Computed values

Q: What does PBEsol, with HSE06's band energies give for zinc-blende GaN in F-43m?
A: The momentum relaxation time τm for holes is 55 fs, the μp along the axis of maximum hole mobility, from full matrix elements is 98 cm2/V·s, the magnitude of the Seebeck coefficient at a hole concentration of 10¹⁸ cm⁻³ in that model is 580 μV K⁻¹, the m*_DOS,h (HSE06 bands) is 2.44 m_e, the electron weighted mobility μw (mobility × DOS mass^(3/2)) is 180 cm2/V·s and the weighted hole mobility μ(m*_DOS/me)^(3/2) is 370 cm2/V·s.

Task: estimate the PBEsol, with HSE06's band energies result for Al1 In1 Te3 in Cc.
Answer: momentum relaxation time τm for holes 14 fs, μp along the axis of maximum hole mobility, from full matrix elements 81 cm2/V·s, magnitude of the Seebeck coefficient at a hole concentration of 10¹⁸ cm⁻³ in that model 460 μV K⁻¹, m*_DOS,h (HSE06 bands) 0.99 m_e, electron weighted mobility μw (mobility × DOS mass^(3/2)) 53 cm2/V·s and weighted hole mobility μ(m*_DOS/me)^(3/2) 41 cm2/V·s